Simulation summary

Crystal & Space group & Functional & Crystal density [g cm⁻³] \\
\hline
SrYCoO$_{4}$ & Aem2 & r²SCAN+U & 5.96 \\